{"compound": "junction between β-(AlxGa1−x)2O3 (x = 0.125) and β-AlxIn1−xGaO3 (x = 0.75) (substrate: β-Ga2O3(010))", "method": "a dielectric-dependent hybrid + SOC", "CBO (β-Al0.75In0.25GaO3 relative to β-Al0.25Ga1.75O3) [eV]": 0.256, "computed band gap Eg of β-Al0.25Ga1.75O3 [eV]": 5.24, "computed band gap Eg of β-Al0.75In0.25GaO3 [eV]": 5.54}
{"compound": "Ge0.875Sn0.125/Si0.09375Ge0.90625 on Ge0.9Sn0.1(001)", "method": "HSE06 + SOC", "CBO (Si0.09375Ge0.90625 relative to Ge0.875Sn0.125) [eV]": 0.187, "VBO (Ge0.875Sn0.125 relative to Si0.09375Ge0.90625) [eV]": 0.116, "computed band gap Eg of Ge0.875Sn0.125 [eV]": 0.280, "computed band gap Eg of Si0.09375Ge0.90625 [eV]": 0.584}